DFT results

ordered VW0.5Mo1.5 (space group Cmmm, no. 65) by r²SCAN => V 3d orbital occupancy per atom 3.9, V 3d-band center vs. E_F (occupied states) -1.63 eV, W 5d orbital occupancy per atom 5.0, W 5d-band center vs. E_F (occupied states) -2.47 eV, Mo 4d orbital occupancy per atom 5.3, Mo 4d-band center vs. E_F (occupied states) -2.57 eV
Ru2LaCaGe2 (space group P4mm, no. 99) by r²SCAN => electric field gradient V_zz at Ca -0.84 ×10²¹ V/m², EFG asymmetry (Ca) 0.00, abs(C_Q) for Ca 0.827 MHz, frequency of the uppermost Ca NQR line 0.177 MHz, electric field gradient V_zz at La -4.18 ×10²¹ V/m², EFG asymmetry (La) 0.00